First-principles data

Q: What does r²SCAN give for Mn5SiB2 (I4/mcm)?
A: The net magnetic moment is 9.7 μB per formula unit.

Task: estimate the r2SCAN+rVV10 result for ZrOSe (P213).
Answer: magnetic moment per formula unit 0.00 μB

Task: estimate the r²SCAN result for the neodymium iridium oxide Nd6IrO12 (R-3) (remark: 4f moments left out; the magnetic order is undecided).
Answer: net moment 3.00 μB/formula unit

Task: estimate the BEEF-vdW result for ZrGa2 intermetallic (I41/amd).
Answer: magnetic moment 0.00 μB per formula unit

Q: What does r2SCAN+U give for InCr(BO3)2 (R-3) (remark: the magnetic order is undecided)?
A: The total spin moment is 3.0 μB per formula unit.

Q: What does r2SCAN+U give for NaMgMoF6 (P-31c)?
A: The total magnetic moment is 3.00 μB per formula unit.

Task: estimate the r2SCAN+U result for Li3Mn3Ti2O10 (P-1).
Answer: magnetic moment per formula unit 0.00 μB

Q: What does r2SCAN+rVV10 give for the lithium copper oxide LiCuO2 (Cmme)?
A: The total magnetic moment is 0.00 μB per formula unit.

Task: estimate the r²SCAN result for Ba2Sr3O5 (C2/m).
Answer: total magnetic moment 0.00 μB per formula unit

Task: estimate the rVV10 result for Ni3Nb2S8 (P-3m1) (remark: not the ground state).
Answer: total magnetic moment 3.54 μB per formula unit

Q: What does PBEsol give for DyMg2Rh3 intermetallic (P-3m1) (remark: 4f moments left out)?
A: The net magnetic moment is 0.00 μB/formula unit.

Q: What does r²SCAN give for Rb2CuBr6 (C2/c)?
A: The net moment per formula unit is 0.00 μB.

Q: What does r2SCAN+rVV10 give for CsYP4O12 (C2/c)?
A: The total magnetic moment is 0.00 μB per formula unit.

Q: What does r²SCAN give for La9InAl2 intermetallic (P4/mmm)?
A: The net moment per formula unit is 1.19 μB.

Task: estimate the PBE result for LuFe2Al10 intermetallic (Cmcm).
Answer: total spin moment 0.00 μB per formula unit

Task: estimate the optB88-vdW result for GeMoTe3 (R-3) (remark: another spin order may be lower).
Answer: magnetic moment 2.50 μB per formula unit

Task: estimate the r²SCAN result for the strontium tin oxide Sr3SnO4 (I-43m).
Answer: total spin moment 0.00 μB/formula unit

Task: estimate the r²SCAN result for the nickel zinc tin nitride Ni6ZnSnN2 (P4/mmm).
Answer: net moment per formula unit 0.00 μB

Task: estimate the r2SCAN+rVV10 result for the thallium zirconium telluride TlZrTe2 (P-3m1).
Answer: total spin moment per formula unit 0.00 μB

Task: estimate the r2SCAN+rVV10 result for the sodium lithium zinc chloride NaLiZnCl4 (Pna21).
Answer: total spin moment 0.00 μB/formula unit

Q: What does PBEsol give for TaCoAl2 intermetallic (Fmmm)?
A: The total spin moment is 0.00 μB per formula unit.

Task: estimate the HSEsol result for copper zinc germanium selenide (P-42m).
Answer: total magnetic moment per formula unit 0.00 μB

Task: estimate the r²SCAN result for the strontium calcium aluminum oxide SrCaAl4O8 (Imm2).
Answer: net moment 0.00 μB/formula unit

Task: estimate the r²SCAN result for the strontium gallium phosphide Sr3Ga2P4 (C2/c).
Answer: magnetic moment per formula unit 0.00 μB

Q: What does HSEsol give for Cd11Zn4InPTe15 (Cm)?
A: The magnetic moment is 0.00 μB per formula unit.

Q: What does r²SCAN give for Ca5AsCl7 (R-3m)?
A: The total spin moment per formula unit is 0.00 μB.

Task: estimate the HSE06 result for the manganese cobalt silicide Mn5CoSi6 (Immm) (remark: not the ground state).
Answer: net moment per formula unit 12.38 μB

Task: estimate the r²SCAN result for the cesium silver niobium telluride Cs2AgNbTe4 (Fddd).
Answer: magnetic moment per formula unit 0.00 μB

Task: estimate the r2SCAN+rVV10 result for LiYbBi intermetallic (Pnma).
Answer: magnetic moment 0.00 μB/formula unit

Q: What does r²SCAN give for Sr7Ca4W2Re2O24 (I41/a)?
A: The magnetic moment is 0.00 μB per formula unit.

Q: What does r²SCAN give for the strontium platinum scandium oxide Sr2PtScO6 (C2/m)?
A: The total spin moment is 1.0 μB per formula unit.

Q: What does r2SCAN+rVV10 give for the rubidium potassium gold phosphide RbK2Au3P2 (R-3m)?
A: The net moment per formula unit is 0.00 μB.